Computed values

With r²SCAN+U, we obtain for Sr2FeF7 (P21/c, No. 14) a bulk over shear modulus of 2.18, a longitudinal sound speed of 5.31 km/s, a transverse sound speed of 2.83 km/s, a mean sound speed of 3.16 km/s, a Debye temperature of 398 K and a minimum lattice thermal conductivity of 1.1 W/(m K).
With DFT (r2SCAN), we obtain for BaAgAu4Sn2 (R-3m, No. 166) (remark: metallic, and in good metals electrons carry most of the heat) a bulk over shear modulus of 4.12, a longitudinal sound speed of 2.76 km/s, a transverse sound speed of 1.18 km/s, a mean sound speed of 1.34 km/s, a Debye temperature of 138 K and a minimum lattice thermal conductivity of 0.35 W/(m K).
Calculations on MgHfPt6 (P4/mmm, No. 123) with DFT (r2SCAN) (remark: metallic, and in good metals electrons carry most of the heat) yield a bulk over shear modulus of 2.30, a longitudinal sound speed of 4.42 km/s, a transverse sound speed of 2.32 km/s, a mean sound speed of 2.59 km/s, a Debye temperature of 309 K and a minimum lattice thermal conductivity of 0.81 W/(m K).
Calculations on MnCu2Au2 (C2/m, No. 12) with DFT (r2SCAN) (remark: metallic, and in good metals electrons carry most of the heat) yield a bulk over shear modulus of 3.48, a longitudinal sound speed of 3.88 km/s, a transverse sound speed of 1.77 km/s, a mean sound speed of 1.99 km/s, a Debye temperature of 243 K and a minimum lattice thermal conductivity of 0.69 W/(m K).
Calculations on Yb2Ge (Pnma, No. 62) with DFT (r2SCAN) yield a bulk over shear modulus of 1.92, a longitudinal sound speed of 2.84 km/s, a transverse sound speed of 1.57 km/s, a mean sound speed of 1.75 km/s, a Debye temperature of 177 K and a minimum lattice thermal conductivity of 0.38 W/(m K).
Calculations on Sn2TeS3 (C2/m) with r²SCAN+rVV10 yield a bulk over shear modulus of 1.65, a longitudinal sound speed of 3.39 km/s, a transverse sound speed of 1.96 km/s, a mean sound speed of 2.18 km/s, a Debye temperature of 220 K and a minimum lattice thermal conductivity of 0.47 W/(m K).
Calculations on Pd2PtZn4 (Cmmm, No. 65) with DFT (r2SCAN) (remark: metallic, and in good metals electrons carry most of the heat) yield a bulk over shear modulus of 3.25, a longitudinal sound speed of 4.37 km/s, a transverse sound speed of 2.04 km/s, a mean sound speed of 2.30 km/s, a Debye temperature of 276 K and a minimum lattice thermal conductivity of 0.76 W/(m K).
With DFT (r2SCAN), we obtain for CoNi2 (Pm) (remark: metallic, and in good metals electrons carry most of the heat) a bulk over shear modulus of 2.68, a longitudinal sound speed of 5.99 km/s, a transverse sound speed of 2.99 km/s, a mean sound speed of 3.36 km/s, a Debye temperature of 455 K and a minimum lattice thermal conductivity of 1.4 W/(m K).